Zr4Ti4SiGe3 (I4mm, tetragonal) by r2SCAN+SOC → density of states N(E) averaged over approximately EF ± 0.4 eV 0.773 states/eV per atom
BeZnSe2 (P3m1), -3% uniaxial strain along [0001] by RS-DDH → theoretical smallest direct gap 3.619 eV
Cd2ScSbO6 (R3) by r2SCAN meta-GGA → ΔE_hull 0.0 meV atom⁻¹, E_coh 4.65 eV atom⁻¹, mass per unit volume 6.64 g/cc, formation energy with SOC -2.072 eV atom⁻¹
Sc2PdO (C2/m, monoclinic) by r2SCAN meta-GGA → DOS at EF 0.53 per eV per atom
Ni5Ir2Zn (Fmm2, orthorhombic) by r2SCAN meta-GGA → m(Ir) 0.49 μB
HfV3O8 (Pca21, orthorhombic) by r2SCAN+U → E_form -2.81 eV atom⁻¹
Ca3GaAs3 (Cmce, orthorhombic) by r2SCAN+rVV10 → Ga–As nearest-neighbor distance 2.45 angstrom, Ca–As nearest-neighbor distance 2.95 angstrom
Ti2IrAl (F-43m, cubic) by r2SCAN meta-GGA → average Ti Bader charge 1.11 e, average Ir Bader charge -3.59 e, average Al Bader charge 1.38 e
Sr2(NO3)(OH)3 (P-62m, hexagonal) by r2SCAN meta-GGA → principal EFG component Vzz at the Sr site -3.95 ×10²¹ V/m², EFG asymmetry (Sr) 0.00, Sr quadrupolar coupling constant CQ (absolute value) 29.1 MHz, highest NQR transition frequency for Sr 4.85 MHz, principal EFG component Vzz at the N site -0.49 ×10²¹ V/m², EFG asymmetry (N) 0.00
SrTaNbIr2 (I-4m2, tetragonal) by r2SCAN meta-GGA → DOS at EF 0.55 per eV per atom
Ca3Pd7B2 (R-3m, rhombohedral) by r2SCAN meta-GGA → ħω_p 3.01 eV, Fermi velocity vF (rms) 5.53 ×10⁵ m/s, product of electrical resistivity ρ and carrier mean free path λ 32.0 ×10⁻¹⁶ Ω m², minimum plasma frequency 2.44 eV, ωp,max 3.90 eV, ρ0λ along the best axis 21.0 ×10⁻¹⁶ Ω m²
tetragonal HfO2(001) deposited on cubic C(100) by r2SCAN+rVV10 → shortest distance across the interface 1.43 angstrom, dipole potential step across the interface -1.02 eV